Compound & Symmetry & Theory & Remark & Result & measured \\
\hline
Cs3TmY2Te6 & C2/m & r²SCAN+rVV10 & 4f levels left out & convex hull distance ΔE_hull 2 meV per atom; mass per unit volume 5.43 g/cm^3; formation enthalpy with spin-orbit coupling -1.646 eV atom⁻¹ & - \\
YSe2 & Immm & r²SCAN+rVV10 & - & convex hull distance ΔE_hull 41 meV per atom; cohesive energy (E_coh) 5.06 eV atom⁻¹; mass per unit volume 5.39 g/cm^3 & - \\
Li7AsN4 & P42/nmc & DFT (r2SCAN) & - & convex hull distance ΔE_hull 0.0 meV per atom; cohesive energy (E_coh) 3.36 eV atom⁻¹; mass per unit volume 2.75 g/cm^3 & - \\
PtBr2Cl2 & Cmmm & r²SCAN+rVV10 & - & convex hull distance ΔE_hull 3 meV per atom; cohesive energy (E_coh) 2.82 eV atom⁻¹; mass per unit volume 5.85 g/cm^3; formation enthalpy with spin-orbit coupling -0.482 eV atom⁻¹ & - \\
C13H11NNiO6 & P-1 & r²SCAN+rVV10 & - & convex hull distance ΔE_hull 163 meV per atom; cohesive energy (E_coh) 5.21 eV atom⁻¹; mass per unit volume 1.88 g/cm^3 & - \\
K2UWO6 & I4/mmm & r²SCAN+U & - & convex hull distance ΔE_hull 42 meV per atom; mass per unit volume 6.96 g/cm^3 & - \\
C2H6KO10P2V2 & P-1 & r²SCAN+U+rVV10 & - & convex hull distance ΔE_hull 135 meV per atom; mass per unit volume 2.53 g/cm^3 & - \\
TaBa2As3 & Cmce & r²SCAN+rVV10 & - & convex hull distance ΔE_hull 19 meV per atom; cohesive energy (E_coh) 4.75 eV atom⁻¹; mass per unit volume 5.84 g/cm^3; formation enthalpy with spin-orbit coupling -1.088 eV atom⁻¹ & - \\
HfK2F6 & C2/c & DFT (r2SCAN) & - & convex hull distance ΔE_hull 0.0 meV per atom; cohesive energy (E_coh) 5.19 eV atom⁻¹; mass per unit volume 4.80 g/cm^3; formation enthalpy with spin-orbit coupling -3.710 eV atom⁻¹ & density = 4.76 g/cm³ \\
Bi2CaO4 & Cm & DFT (r2SCAN) & - & convex hull distance ΔE_hull 112 meV per atom; cohesive energy (E_coh) 4.34 eV atom⁻¹; mass per unit volume 7.22 g/cm^3; formation enthalpy with spin-orbit coupling -1.640 eV atom⁻¹ & - \\
EuBr2·6H2O & P321 & r²SCAN+rVV10 & - & convex hull distance ΔE_hull 0.0 meV per atom; cohesive energy (E_coh) 3.67 eV atom⁻¹; mass per unit volume 3.00 g/cm^3 & - \\
Hf2CN4 & P-3m1 & DFT (r2SCAN) & - & convex hull distance ΔE_hull 0.0 meV per atom; cohesive energy (E_coh) 6.94 eV atom⁻¹; mass per unit volume 8.21 g/cm^3; formation enthalpy with spin-orbit coupling -1.289 eV atom⁻¹ & - \\
PuLa2Na3S6 & C2/m & r²SCAN+rVV10 & - & convex hull distance ΔE_hull 2 meV per atom; cohesive energy (E_coh) 4.89 eV atom⁻¹; mass per unit volume 4.41 g/cm^3; formation enthalpy with spin-orbit coupling -2.052 eV atom⁻¹ & - \\
C6H6BNO4 & P21/c & r²SCAN+rVV10 & - & convex hull distance ΔE_hull 405 meV per atom; cohesive energy (E_coh) 5.06 eV atom⁻¹; mass per unit volume 1.60 g/cm^3 & - \\
Rb2YbMgBi2 & P-4m2 & r²SCAN+rVV10 & - & convex hull distance ΔE_hull 0.0 meV per atom; cohesive energy (E_coh) 2.53 eV atom⁻¹; mass per unit volume 5.72 g/cm^3; formation enthalpy with spin-orbit coupling -0.699 eV atom⁻¹ & - \\
IrCs2Te3O12 & C2/m & DFT (r2SCAN) & - & convex hull distance ΔE_hull 0.0 meV per atom; cohesive energy (E_coh) 4.02 eV atom⁻¹; mass per unit volume 6.48 g/cm^3; formation enthalpy with spin-orbit coupling -1.268 eV atom⁻¹ & - \\
GeAs2O7 & P-1 & DFT (r2SCAN) & - & convex hull distance ΔE_hull 0.0 meV per atom; cohesive energy (E_coh) 4.36 eV atom⁻¹; mass per unit volume 4.27 g/cm^3 & - \\
CsNBr & P-3m1 & r²SCAN+rVV10 & - & convex hull distance ΔE_hull 61 meV per atom; cohesive energy (E_coh) 3.68 eV atom⁻¹; mass per unit volume 3.21 g/cm^3 & - \\
Sc3HoNa4Se8 & R-3m & DFT (r2SCAN) & - & convex hull distance ΔE_hull 6 meV per atom; mass per unit volume 4.51 g/cm^3 & - \\
MgVO3 & Pnma & r²SCAN+U & - & convex hull distance ΔE_hull 79 meV per atom; mass per unit volume 4.30 g/cm^3 & - \\
WO3 & P-421m & DFT (r2SCAN) & - & convex hull distance ΔE_hull 10 meV per atom; cohesive energy (E_coh) 6.43 eV atom⁻¹; mass per unit volume 6.73 g/cm^3; formation enthalpy with spin-orbit coupling -2.288 eV atom⁻¹ & WO3 (P21/c): cohesive energy = 2439.8 kJ/mol (standard enthalpy of atomisation at 298 K), density = 7.16 g/cm³ (crystalline, approximate), formation enthalpy = -195.7 kcal/mol (298 K) \\
Fe2MnLi6O6 & C2/m & r²SCAN+U & - & convex hull distance ΔE_hull 63 meV per atom; mass per unit volume 3.74 g/cm^3 & - \\
C18H26N2O14S2 & P-1 & r²SCAN+rVV10 & - & convex hull distance ΔE_hull 155 meV per atom; cohesive energy (E_coh) 4.68 eV atom⁻¹; mass per unit volume 1.69 g/cm^3 & - \\
(SCl3)(AsF6) & P212121 & r²SCAN+rVV10 & - & convex hull distance ΔE_hull 0.0 meV per atom; cohesive energy (E_coh) 3.03 eV atom⁻¹; mass per unit volume 2.82 g/cm^3 & - \\